Simulation summary

compound & space group & theory & result \\
\hline
MgPt$_6$Pd & Fm$\bar{3}$m, #225 & PET-OMAD-S (machine-learned potential) & cell volume 476.3 Å³; number of atoms in the cell 32; volume per atom 14.88 Å³ \\
L12 MnNi$_3$ & - & SevenNet-0 (machine-learned potential) & unit cell volume (4 atoms) 45.07 Å³ \\
SrY2Cl8 & P4/mmm & vdW-DF-C09 & unit cell volume (Z = 1) 284.8 Å³ \\
Sc$_2$O$_3$ & R3m, #160 & SevenNet-0 (machine-learned potential) & unit cell volume (hexagonal axes) 188.5 Å³; number of formula units Z 3 \\
RhCuAuIn & Pmmm & r²SCAN & conventional cell volume (Z = 1) 62.44 Å³ \\
GaBAsSb & P3m1 & PET-MAD-S 1.6 (machine-learned potential) & volume of the conventional unit cell (12 atoms) 246.6 Å³; volume per atom 20.55 Å³ \\
RbCdP & P4/nmm, #129 & LDA & cell volume 152.3 Å³; number of formula units Z 2 \\
AuAl & P-6m2 & r²SCAN & unit cell volume 37.02 Å³; number of formula units Z 1 \\
BaNi$_2$GeP & Pnma, #62 & r2SCAN+rVV10 & unit cell volume 386.6 Å³; number of atoms in the cell 20 \\
IrIn$_2$ & I4/mcm, #140 & LDA & unit cell volume 230.9 Å³; number of formula units Z 4 \\
Cu$_3$Ti$_3$O$_8$ & C2/m, #12 & r2SCAN+U & cell volume V (Z = 2) 311.1 Å³ \\
Ni6GaAl & P4/mmm & PBEsol & cell volume V 87.52 Å³; number of atoms in the cell 8 \\
Co2NiGe2 & Pmma & PBEsol & unit-cell volume (Z = 2) 121.4 Å³ \\
Ag2O & Fm-3m & r²SCAN & volume of the unit cell (Z = 4) 185.4 Å³ \\
GeSi$_2$ & Cm, #8 & GFN1-xTB (tight binding) & cell volume V (24 atoms) 546.0 Å³; volume per atom 22.75 Å³ \\
LiLaSb$_2$O$_7$ & I$\bar{4}$m2, #119 & LDA & volume of the unit cell (22 atoms) 290.5 Å³ \\